Computed values

compound; space group; method; result
intermetallic Ni2CuAl5; No. 44; HSE03; "cell volume 213.5 Å³; number of formula units Z 2; volume per atom 13.34 Å³"
Li4BiSe2Br3; No. 166; r2SCAN+D4; "cell volume (hexagonal axes, Z = 3) 663.0 Å³; volume per atom 22.10 Å³"